At the r2SCAN+U shifted to the HSE06 gap level, VP4O12 in C2/c shows an energy at which direct absorption first reaches 1 per micrometre of 2.85 eV, a computed absorption threshold measured from the band-gap energy of 0.10 eV, an energy at which direct absorption first reaches 10 per micrometre of 3.39 eV, a direct absorption coefficient at 589 nm of 0.00 per μm and a limiting efficiency of a 0.5-micrometre-thick solar cell based on the direct absorption spectrum of 6.2 %.
At the r2SCAN with HSE06 band edges level, a barium vacancy defect in 1:2 ordered perovskite barium magnesium tantalate (2d position, fractional coordinates 1/3, 2/3, 0.34) (remark: further charges may be stable) shows a ZPL (e⁻ capture at q = -1) of 3.98 eV, a relaxation energy for electron capture in charge state -1 of 1.26 eV, a ⟨ħω⟩ (e⁻ capture, initial q = -1) of 52 meV, a lower bound on the HR factor for electron capture at charge -1 of 24.2, a classical energy barrier to non-radiative electron capture by the defect in charge state -1 of 1.47 eV and a luminescence peak if a centre of charge -1 captures an electron radiatively of 2.72 eV.
According to r²SCAN, AgPd₆Se₈ in R3̄ has an absorptive part of the interband relative permittivity at 0.5 eV of 42, an absorptive part of the interband relative permittivity at 0.75 eV of 29, an absorptive part of the interband relative permittivity at 1 eV of 32, an absorptive part of the interband relative permittivity at 1.25 eV of 28, an absorptive part of the interband relative permittivity at 1.5 eV of 23 and an absorptive part of the interband relative permittivity at 2 eV of 19.
At the HSE06 level, Y₃WO₆(BO₃) in P6₃ shows a computed smallest valence-to-conduction band separation at the same k-point of 4.98 eV, a computed band gap with SOC of 4.88 eV and a computed smallest direct gap including spin–orbit coupling (SOC) of 4.93 eV.
According to r²SCAN, SnIF in P2₁ has an enthalpy of formation of -1.4 eV per atom.
At the r2SCAN+rVV10 level, Cs₃OsN₃ in P6₃/m shows a ΔE(VB1–VB2) of 0.04 eV.
At the r2SCAN+rVV10 with HSE06 band edges level, P-3m1 HfSe2(0001) on P41212 SiO2(101) shows a valence band step from SiO₂ to HfSe₂ of 4.05 eV and a conduction band step from SiO₂ to HfSe₂ of -2.51 eV.
At the r2SCAN+U level, orthorhombic holmium chromite shows a Néel temperature excluding 4f moments of 66 K, a TMF (4f moments excluded) of 92 K, a Weiss constant θ without 4f-electron moments of -96 K, a magnon bandwidth of 17 meV and a maximum magnon velocity v_max of 5.7 km/s.
At the r2SCAN+rVV10 with HSE06 band edges level, Al on Mg's site in MgCd3S4 in P-43m (in the growth that favours it most) shows an E_form at the VBM (q = +1) of -2.11 eV and an E_form at the VBM (q = 0) of 0.55 eV.
At the HSE06 level, C₃₀H₃₀CoN₄O₁₀ in P1̄ shows a computed band gap of 2.7 eV.
At the r²SCAN level, BaAgP₃O₉ (011) in P2₁2₁2₁ (top layer BaO, then O) shows a half the trace of the surface stress tensor (tensile positive) of -0.1 N/m.
According to r²SCAN, YZrZn₄ in Pmmm has an electron occupation of the 4d subshell per yttrium atom of 2.7, a centre of gravity of the occupied Y 4d states with respect to the Fermi energy of -1.95 eV, an electron occupation of the 4d subshell per zirconium atom of 3.6, a centre of gravity of the occupied Zr 4d states with respect to the Fermi energy of -1.54 eV, an electron occupation of the 3d subshell per zinc atom of 9.9 and a centre of gravity of the occupied Zn 3d states with respect to the Fermi energy of -7.19 eV.
According to r²SCAN, MoNi3 in P63/mmc has a lowest q = 0 optical phonon frequency ν_opt (minus sign if imaginary) of 128.4 cm⁻¹.
At the r2SCAN shifted to the HSE06 gap level, CaYCuSe3 in P21/m shows a long-wavelength refractive index of 2.56, an ion-clamped dielectric constant of 6.53, a RI at 589 nm of 2.79, a Δn (long-wavelength limit) of 0.067, a birefringence Δn at 589 nm of 0.110 and an energy at which direct absorption first reaches 1 per micrometre of 2.28 eV.
At the GW (G₀W₀@r2SCAN) level, In₂AlN₃ in Cmc2₁ shows a computed band gap of 2.2 eV.
At the r²SCAN level, CuZnGa3 in C2/m shows a bare plasma frequency ωpl of 8.22 eV, a square root of the mean-square Fermi velocity of 11.7 ×10⁵ m/s, a resistivity–mean free path product (ρλ) of 8.88 ×10⁻¹⁶ Ω m², an ωp,min of 7.25 eV, a maximum plasma energy ħω_p of 8.72 eV and a ρ0λ along the best axis of 7.77 ×10⁻¹⁶ Ω m².
At the HSE06 level, HfGa2Al in I4/mmm shows an elastic stiffness c13 of 53.94 GPa, an elastic stiffness c33 of 208.0 GPa, an elastic stiffness c44 of 88.51 GPa, a Poisson's ratio (Voigt–Reuss–Hill average) of 0.191, a longitudinal sound velocity vl (polycrystalline) of 5.132 km/s and an aggregate shear-wave velocity VS of 3.172 km/s.
At the HSE06 level, In₄HgSeTe₂ in P2/m (remark: without LO-TO splitting) shows a highest Γ-point phonon frequency of 121 cm⁻¹.
According to r2SCAN+rVV10, CsNi₂Se₃ in P3̄m1 has a ΔE_hull of 14 meV/atom, a cohesion energy of 3.78 eV per atom and a volumetric mass density of 5.33 g cm⁻³.
At the r²SCAN level, KAu(N₃)₄ in C2/c shows a mean Bader atomic volume of potassium of 20.9 Å³, a mean Bader atomic volume of gold of 21.0 Å³ and a mean Bader atomic volume of nitrogen of 14.4 Å³.
According to r²SCAN, YCo₃Ti₂N₄ in C2/m has an enthalpy of formation of -1.1 eV per atom.
According to EAM (force field), MoWCo8Pt2 in Pmn21 (2 + 2 superlattice) has a G_Hill of 76.56 GPa, a Young's modulus (Voigt–Reuss–Hill average) of 205.7 GPa, a Poisson's ratio (Voigt–Reuss–Hill average) of 0.343, a longitudinal sound velocity vl (polycrystalline) of 5.052 km/s, an aggregate shear-wave velocity VS of 2.469 km/s and a Debye temperature ΘD from the average sound velocity of 355.1 K.
At the r²SCAN level, SrCaSi in Pnma shows a bulk modulus B of 37 GPa.
At the r2SCAN+rVV10 with HSE06 band edges level, oxygen-site chlorine in C₂H₈NNaO₆P₂ in P1̄ (Wyckoff 2i, x = 0.24, y = 0.47, z = 0.63, at equilibrium with the decomposition phases) shows an E_form at the VBM (q = +1) of -1.77 eV, an E_form at the VBM (q = 0) of 2.96 eV and an E_form at the VBM (q = -1) of 7.06 eV.